Compound, Space group, Functional, Sb c-axis RMS displacement at 298 K [Å], Square root of the mean-square displacement (MSD) of Sb along an axis normal to c at 298 K [Å]
HfNi4Sb4Zr2, I-42m, r²SCAN, 0.069, 0.069